Computed values

Compound, Symmetry, Functional, Average altermagnetic splitting ⟨ΔE⟩ from HSE06 [eV]
OsTi2O6, "P2_1/c, no. 14", HSE, 0.087